First-principles data

## tetragonal CaAl2Te4 [P4/nbm], La replacing Ca, Δμ at the growth limit of lowest defect ΔH_f
r2SCAN+rVV10 with HSE06 band edges results
remark: further charges may be stable
formation energy with the Fermi level at midgap: -0.23 eV